1. antifluorite magnesium plumbide: HSEsol ΔE$_f$ -0.2 eV/atom; vs measured: formation enthalpy -52.72 kJ/mol, or -0.1821 eV/atom (antifluorite, 300 K)
2. MgHgSeTe (R3m, No. 160): PET-OMat-S (machine-learned potential) modulus of rigidity (Hill average) 12.31 GPa, Young's modulus E in the Hill approximation 33.23 GPa, single-crystal elastic constant C11 56.70 GPa, single-crystal elastic constant C12 28.94 GPa, single-crystal elastic constant C13 24.33 GPa, single-crystal elastic constant C33 64.33 GPa
3. Pd4AlSb (Pnma): r2SCAN electric field gradient V$_{zz}$ at Al 0.88 ×10²¹ V/m², EFG asymmetry parameter η at the Al site 0.49, size of the Al NMR quadrupolar coupling C$_Q$ 3.10 MHz, highest pure quadrupole resonance frequency of aluminum 0.892 MHz, electric field gradient V$_{zz}$ at Sb 12.0 ×10²¹ V/m², EFG asymmetry parameter η at the Sb site 0.44
4. Al$_2$CuRh$_4$Cr (P4/mmm, No. 123): r2SCAN electric field gradient V$_{zz}$ at Cr -0.06 ×10²¹ V/m², EFG asymmetry parameter η at the Cr site 0.76, size of the Cr NMR quadrupolar coupling C$_Q$ 0.228 MHz, highest pure quadrupole resonance frequency of chromium 0.124 MHz, electric field gradient V$_{zz}$ at Rh -3.44 ×10²¹ V/m², EFG asymmetry parameter η at the Rh site 0.99
5. α-silicon nitride-type Si$_3$N$_4$(10$\bar{1}$0) with a Mo(110) overlayer: r2SCAN+rVV10 with HSE06 band edges n-SBH 3.56 eV
6. MnBaO$_2$At (Cmcm, No. 63): HSE06 computed minimum direct band gap 3.22 eV, computed E$_g$^SOC 2.45 eV
7. C18H10Cl2N2O2 (P-1): r2SCAN+rVV10 N 2p electron count per atom (filled states) 3.4, mean energy of the filled nitrogen 2p states measured from the valence band edge -6.00 eV, Cl 3p electron count per atom (filled states) 5.1, mean energy of the filled chlorine 3p states measured from the valence band edge -4.04 eV
8. CdAg$_2$GeTe$_2$Se$_2$ (C2, No. 5), -1.5% biaxial strain in the (100) plane: PET-OMAD-S (machine-learned potential) lowest ω$_{opt}$(Γ) (< 0 if imaginary) 25.62 cm⁻¹
9. trinickel silicide (Ni$_3$Si) (Pmmn, No. 59): r2SCAN C11 402 GPa, C12 153 GPa, C13 170 GPa, C22 370 GPa, C23 195 GPa, C33 349 GPa
10. PtGaSn (F-43m): r2SCAN shear modulus G 28.2 GPa, modulus of elasticity 78.5 GPa, lateral contraction ratio ν 0.39, crystal density 10.6 g/cm³, K 118 GPa, universal anisotropy index A^U 0.00
11. NiTi$_4$Zr (P4/mmm, No. 123): r2SCAN electronic density of states at the Fermi level N(E$_F$) 0.97 per eV per atom
12. Sn$_4$Fe$_2$Y$_3$ (P$\bar{1}$, No. 2): r2SCAN Y 4d electron count per atom (filled states) 2.1, mean energy of the filled yttrium 4d states measured from the Fermi level -2.22 eV, Fe 3d electron count per atom (filled states) 6.7, mean energy of the filled iron 3d states measured from the Fermi level -2.65 eV, Sn 5s electron count per atom (filled states) 1.4, mean energy of the filled tin 5s states measured from the Fermi level -7.80 eV
13. CoPt3O6 (Cmmm), at 2 GPa: MS1 (remark: not the ground state) maximum site-projected spin moment 2.709 Bohr magnetons
14. fluorcaphite (SrCa$_4$P$_3$O$_{12}$F): r2SCAN bulk-to-shear modulus ratio 1.89, longitudinal speed of sound 6.80 km s⁻¹, transverse speed of sound 3.79 km s⁻¹, average acoustic velocity 4.22 km s⁻¹, Debye temperature (Θ$_D$) 538 K, theoretical minimum κ$_L$ 1.5 W m⁻¹ K⁻¹
15. Al2SbAs (P-4m2): HSE06 computed bandgap 1.3 eV
16. Sr2MgS3 (P-3m1): mBEEF ΔE$_f$ -2.1 eV/atom